According to r²SCAN, Y2VMoSi2C (Cm) has a bulk modulus of 139 GPa.
At the r2SCAN+U level, La2Cu2O5 (P42/m) shows a mean spins with what they induce (Cu) of 1 μB.
According to r2SCAN+SOC, B$_6$CrZr$_2$ (No. 191) has a magnetic anisotropy constant of -0.32 MJ/m³, a magnetic anisotropy energy of -0.17 meV per magnetic atom and a spin magnetisation of 0.30 T.
At the r2SCAN with HSE06's shift level, a-Sn$_{0.74}$In$_{0.19}$Si$_{0.07}$O$_x$ (remark: a learned potential made the glass) shows a refractive index at 633 nm of 2.055.
According to HSE, a vacancy–Mo defect pair ($\mathrm{V_{Se}}$–$\mathrm{Mo_{W}}$) in 2H-tungsten diselenide (No. 194) has a net spin moment (charge 0) of 0 μB and a net spin moment (charge -1) of 1 μB.
According to r²SCAN, a H-for-O substitution ($\mathrm{H_{O}}$) in IrO$_6$Sr$_4$ (No. 167) (on 1 of 24 sublattice sites) has a computed widest gap near the Fermi level of 1.847 eV and a computed gap between filled and empty levels of 0.082 eV.
At the r²SCAN level, N$_3$SiSr$_3$ (No. 148) shows an energy of formation of -1.1 eV per atom.
At the r²SCAN level, AgCuF$_3$ (No. 14) shows a net moment of 0.0 μB per atom.
According to r²SCAN, Ga$_3$Ir$_2$Sc$_3$ (No. 189) has an energy of formation of -0.8 eV per atom.
According to r2SCAN+DMFT at 600 K with a fixed double counting, paramagnetic, Te$_8$Ti$_7$ (No. 156) (double counting: fixed, bands: r2scan, kelvin: 600) has a paramagnet's gap by DMFT of 0.0 eV, a paramagnet's largest lasting local moment along one axis by DMFT of 0.70 μB and a largest instantaneous local moment along one axis by DMFT of 1.71 μB.
At the r2SCAN+SOC level, an As-for-Ge substitution ($\mathrm{As_{Ge}}$) (site 1 of 2) in CGe$_3$Si$_4$ (No. 115) (on 1 of 12 sublattice sites) shows a density of states within about 0.4 eV of the Fermi level of 0.135 states/eV per atom.
According to r²SCAN, AcPt$_2$Si$_2$ (No. 129) has a states at the Fermi level of 0.51 per eV per atom.
According to r²SCAN, CaAsP (Cc) has a hole mass (at 8° from the normal to the bc plane) of 0.30 m_e, a hole mass (at 8° from c) of 0.47 m_e and a hole mass (along b) of 1.9 m_e.
At the HSE level, InGa3Sb4 (Pmm2) shows a computed band gap of 0.5 eV. Experiment gives Ga0.75In0.25Sb (alloy, F-43m) a band gap of 0.5 eV (polycrystal, 300 K, electrical and optical).
According to GGA-PBEsol, a Cd-for-Sn substitution ($\mathrm{Cd_{Sn}}$) in Ca$_3$CoIn$_3$Sn$_2$ (No. 189) (on 1 of 6 sublattice sites) has a substitution energy of 0.5 eV.
According to r²SCAN, Au$_3$Si$_2$Y (No. 191) has a density of states within about 0.2 eV of the Fermi level of 0.386 states/eV per atom.
According to r²SCAN, F$_8$GeK$_2$ (No. 12) has a hole mass (along b) of 6.5 m_e and a hole mass (at 7° from a) of 9.4 m_e.
At the r2SCAN shifted to the HSE06 gap level, Na3LiCe3S8 (R-3m) shows a computed onset above band gap of 0.13 eV, an onset of direct absorption at 10 per μm of 2.39 eV, a direct absorption at 589 nm of 7.7 per μm and an efficiency of an ideal solar cell 0.5 μm thick by direct absorption of 23.5 %.
According to r²SCAN, F$_{13}$KSb$_4$ (No. 82) has a largest Pockels coefficient of 11.4 pm/V, a largest n3r of 47.2 pm/V and a largest n3r over the permittivity along the field of 2.58 pm/V.
According to r²SCAN, F$_6$ITl (No. 166) has a mean Bader basin volume (Tl) of 29.4 Å³, a mean Bader basin volume (I) of 12.0 Å³ and a mean Bader basin volume (F) of 16.7 Å³.
According to r2SCAN+U, F$_6$NaNiTl (No. 163) has a sizes of spin moments (with spin-orbit coupling, Ni) of 1.75 μB and a net spin moment (with spin-orbit coupling) of 2.00 μB per formula unit.
At the r²SCAN level, orthorhombic inverse perovskite Ca$_3$OSi (No. 62) shows an energy of formation of -1.6 eV per atom.
According to r²SCAN, a (01$\bar{1}$8)-oriented surface of S$_2$SnTi (No. 166) has a work function of 4.6 eV.
According to r2SCAN+rVV10, a-Se$_{0.65}$Si$_{0.19}$Ge$_{0.16}$ (remark: a learned potential made the glass) has a density of 3.667 g/cm³, a Young's modulus of 13.523 GPa, a mean coordination of 2.683, a mean bond length of 2.332 Å and a formation energy of -0.312 eV/atom.